Simulation summary

[r2SCAN] ScFe6Ga6 in Immm: colour parameter L* = 78, CIELAB a* = 1, b* value = 6, C* = 6
[r2SCAN] GdNi in Cmcm: avg. Bader vol. (Gd) = 19.4 Å³, avg. Bader vol. (Ni) = 21.3 Å³
[r2SCAN+rVV10] AgCdGaTe₃ in Cm: shear modulus = 15 GPa, E-modulus = 40 GPa
[PBEsol+U] Ag2CuF6 in P21/c: static ε_r = 7.0
[r2SCAN with HSE06 band edges] triclinic Mg₂V₂O₇, Al on the Mg site (Al_Mg), site 2i at 0.01 0.29 0.08, in the growth that favours it most (remark: further charges may be stable): E_form at the VBM (q = +1) = -2.73 eV, E_form at the VBM (q = 0) = 0.47 eV
[r2SCAN+D3(BJ)] TaTiZn₄ in Pmmm: enthalpy of formation = -0.13 eV per atom
[HSE06] TlICl4 in Fddd: computed minimum vertical gap between the valence and conduction bands = 3.16 eV
[PBEsol] MoO₃ in Pbcn: computed VBM–CBM gap = 1.35 eV; vs measured: MoO3 (α, Pnma): band gap = 3.1 eV
[Boltzmann equation in r2SCAN] jervisite (NaScSi₂O₆): proportion of κ_L due to wave-like phonon tunnelling at 300 K (Boltzmann equation, r2SCAN) = 11.92 %, κ_ph anisotropy ratio (max/min, 300 K, r2SCAN-BTE) = 1.74, smallest eigenvalue of the κ_L tensor at 300 K (r2SCAN-BTE) = 3.86 W m-1 K-1, mean ratio of phonon line width to phonon frequency at 300 K (DFT-BTE, r2SCAN) = 2.08 %, Tr(κ_L)/3 (r2SCAN, T = 300 K) = 4.86 W m-1 K-1
[r2SCAN] Cs₂YF₅ in P4/mmm: nearest-neighbour Y–F distance = 2.14 Å, nearest-neighbour Cs–F distance = 3.26 Å
[r2SCAN] CaZr₄Rh₅ in P4/mmm: volume per atom = 18.4 Å3/atom
[MN15-L] Ta₂Se in P4/nmm, -2.4% uniaxial strain along [110]: electronic DOS in a window of about ±0.2 eV centered on the Fermi energy = 0.627 states/eV per atom
[r2SCAN shifted to the HSE06 gap] ZnRhF₆ in R-3: computed onset energy in excess of the band gap E_g = 0.05 eV, direct absorption edge (α = 10 μm⁻¹) = 2.33 eV, direct absorption coefficient at 589 nm = 0.00 per μm, limiting efficiency of a 0.5-micrometre-thick solar cell based on the direct absorption spectrum = 10.1 %
[BEEF-vdW] Nb₆WMo₅ (001) surface in Immm, 13.6 Å film: work function = 4.66 eV
[LDA] PtTiNb2S8 in P3m1, +2.4% biaxial strain in the (0001) plane: volume per atom = 18.3 Å3/atom
[r2SCAN] Ho2Ni2Al in Immm, (001) surface, no spin: work function = 2.42 eV
[mBEEF] HfNiCuAl in F-43m: enthalpy of formation = -0.57 eV per atom
[HSE06] La₂Cd₂PSbO₂ in P4mm, Sn on the Sb site (SnSb), 1 in 4: computed gap between the highest occupied and lowest unoccupied levels = 0.000 eV, maximum spin magnetic moment on a single atom = 0.239 μB
[r2SCAN] WFeB₄ in P-6m2: optical dielectric constant (real part, 633 nm) = 4.1, ε_2 at 633 nm = 21
[GW (G0W0 from HSE06)] Ag₂ZnSnTe₂S₂ in Fmm2: computed VBM–CBM gap = 0.51 eV
[r2SCAN] Mg₂In₃VS₈ in R-3m: In NQCC (absolute value) = 57.4 MHz, highest nuclear quadrupole resonance frequency of indium = 9.50 MHz, main component V_zz of the EFG tensor at V = 6.79 ×10²¹ V/m², EFG asymmetry parameter η at the V site = 0.95, V NQCC (absolute value) = 8.54 MHz, highest nuclear quadrupole resonance frequency of vanadium = 1.65 MHz
[r2SCAN] VPd5Cu4 in P4/mmm, (101) surface, 11.8 Å film: surface energy σ = 1.96 J/m²
[HSE06 with r2SCAN's spin-orbit shift] monolayer CaFI stacked on monolayer WTeSe: computed bandgap of WTeSe = 1.49 eV, computed bandgap of CaFI = 5.25 eV
[r2SCAN] Pd₉In₂Sn in P4/mmm: interband contribution to ε_2 at 0.5 eV = 43, interband contribution to ε_2 at 0.75 eV = 23, interband contribution to ε_2 at 1 eV = 25, interband contribution to ε_2 at 1.25 eV = 30, interband contribution to ε_2 at 1.5 eV = 42, interband contribution to ε_2 at 2 eV = 28